DFT results

Ni2Al9 in P21/c / r2SCAN meta-GGA / principal EFG component Vzz at the Ni site -1.07 ×10²¹ V/m² / Ni quadrupolar asymmetry parameter ηQ 0.42 / absolute value of the nuclear quadrupole coupling constant of nickel 4.20 MHz / highest NQR transition frequency for Ni 2.16 MHz
12R-Rb2LiFeF6 in R-3m / r2SCAN+U / principal EFG component Vzz at the Li site 0.066 ×10²¹ V/m² / Li quadrupolar asymmetry parameter ηQ 0.00 / absolute value of the nuclear quadrupole coupling constant of lithium 0.063 MHz / highest NQR transition frequency for Li 0.032 MHz
HfTiCSe in P63mc / r2SCAN meta-GGA / principal EFG component Vzz at the Hf site 6.10 ×10²¹ V/m² / Hf quadrupolar asymmetry parameter ηQ 0.00 / absolute value of the nuclear quadrupole coupling constant of hafnium 497 MHz / highest NQR transition frequency for Hf 107 MHz / principal EFG component Vzz at the Ti site 0.86 ×10²¹ V/m² / Ti quadrupolar asymmetry parameter ηQ 0.00
LaHgSi in Cmcm / r2SCAN meta-GGA / principal EFG component Vzz at the La site 1.98 ×10²¹ V/m² / absolute value of the nuclear quadrupole coupling constant of lanthanum 9.86 MHz / highest NQR transition frequency for La 2.07 MHz / principal EFG component Vzz at the Si site -2.97 ×10²¹ V/m²